Y5Pt2Sb in I4/mcm by r²SCAN => unit cell volume 821.8 Å³, number of atoms in the cell 32
Mg3PN in Pm-3m by r²SCAN => volume of the conventional unit cell 71.90 Å³, number of atoms in the cell 5, volume per atom 14.38 Å³
Ti4AuC2Bi in P-6m2 by r²SCAN => conventional cell volume 118.7 Å³, number of formula units Z 1
YCuGe in P-6m2 by r²SCAN => cell volume V 58.23 Å³, number of formula units Z 1
CaFe2O4 in P21 by r²SCAN+U => conventional cell volume 390.0 Å³, number of atoms in the cell 28
AlN in R3m by PET-MAD-S 1.6 (machine-learned potential) => unit-cell volume (hexagonal axes) 312.8 Å³, number of atoms in the cell 30, volume per atom 10.43 Å³
NbRhNi in P63/mmc by PBEsol => volume of the unit cell 82.03 Å³, number of formula units Z 2
Sc4Ir8Al3Si in Pm-3m by r²SCAN => conventional cell volume 237.0 Å³, number of atoms in the cell 16, volume per atom 14.81 Å³